Task: estimate the PET-OMat-S (machine-learned potential) result for LaNi₂Si (No. 166).
Answer: volume of the unit cell (hexagonal axes) 210.0 Å³ and number of atoms in the cell 12

Task: estimate the DFT-HSE06 result for InGa₄P₄As (No. 160).
Answer: cell volume (hexagonal axes) 657.9 Å³, number of formula units Z 3 and volume per atom 21.93 Å³